Compound, Space group, Method, Unit cell volume [Å³], Number of formula units Z, Volume per atom [Å³]
TlInZr₂O₆, "Amm2, #38", SevenNet-0 (machine-learned potential), 302.7, 2, 15.14